SrAgTeF (space group P4/nmm) by r2SCAN + spin-orbit coupling -> undoped conductivity over relaxation time (a, 900 K) 0.00020 ×10¹⁸ per Ω m s, undoped conductivity over relaxation time (c, 900 K) 0.00011 ×10¹⁸ per Ω m s
δ′-NbN (space group P63/mmc) by HSE06 + spin-orbit coupling -> undoped conductivity over relaxation time (300 K) 180 ×10¹⁸ per Ω m s, undoped conductivity over relaxation time (600 K) 180 ×10¹⁸ per Ω m s, undoped conductivity over relaxation time (900 K) 180 ×10¹⁸ per Ω m s